{"formula": "černýite (SnCdCu2S4)", "case": "Eu on the Cd site, in the growth that favours it most", "xc": "r²SCAN with HSE06 band edges", "midgap formation energy [eV]": 1.08}
{"formula": "Rb2CdCl4", "sg": "I4/mmm", "case": "interstitial Cl, in the growth that favours it most", "xc": "r²SCAN+rVV10 with HSE06 band edges", "midgap formation energy [eV]": 0.78}
{"formula": "AgZnGaTe3", "sg": "Cm", "case": "Te vacancy, site 2a at 0.5 0 0.73, in the growth that favours it most", "xc": "r²SCAN+rVV10 with HSE06 band edges", "midgap formation energy [eV]": 1.77}
{"formula": "Ga2GeSe", "sg": "I-42d", "case": "Se antisite on the Ge site, in the growth that favours it most", "xc": "r²SCAN with HSE06 band edges", "remark": "further charges may be stable", "midgap formation energy [eV]": 0.87}
{"formula": "AlAg2BS4", "sg": "I-4", "case": "H in an interstitial position, in the growth that favours it most", "xc": "r²SCAN with HSE06 band edges", "midgap formation energy [eV]": 1.68}
{"formula": "Bi4V2O11", "sg": "Cm", "case": "F on O's site, site 4b at 0.32 0.25 0.71, in the growth that favours it most", "xc": "r²SCAN with HSE06 band edges", "remark": "further charges may be stable; The perfect crystal gains by a distortion that a defect or a carrier set off in another calculation, so it is probably unstable at 0 K, and these numbers are for the undistorted form", "midgap formation energy [eV]": -0.09}
{"formula": "SrSiN2", "sg": "P2_1/c", "case": "P on the Si site, in the growth that favours it most", "xc": "r²SCAN with HSE06 band edges", "remark": "further charges may be stable", "midgap formation energy [eV]": 0.33}
{"formula": "GaMgF5", "sg": "C222_1", "case": "H in an interstitial position, in the growth that favours it most", "xc": "r²SCAN with HSE06 band edges", "midgap formation energy [eV]": 0.53}